Formula & Space group & System & Method & Remark & Result \\
\hline
Sr$_{2}$AgFe$_{2}$N$_{3}$ & C2/c & - & DFT (r2SCAN) & - & net moment 0.00 μB/atom \\
CoRhAs$_{2}$ & P2$_{1}$/m & (010) slab, 3.5 Å thick film & HSEsol & doubtful & computed smallest direct gap 0.276 eV \\
Ti$_{6}$C$_{3}$O$_{2}$ & C2/m & - & DFT (r2SCAN) & - & plasma energy in r2SCAN 2.95 eV; resistivity at 300 K of a square wire 8 nm wide in r2SCAN 45.8 μΩ cm; phonon-limited resistivity at 77 K by Ziman's formula in r2SCAN 1.52 μΩ cm; Drude lifetime of the electrons at 300 K in r2SCAN 19.4 fs; rise of the phonon-limited resistivity with temperature at 300 K in r2SCAN 0.475 % per K; ratio of the highest to the lowest resistivity by direction in r2SCAN 1.47 \\
Ti$_{6}$VO$_{12}$ & R$\bar{3}$ & (21$\bar{3}$1) slab & DFT (r2SCAN) & - & work function 3.94 eV \\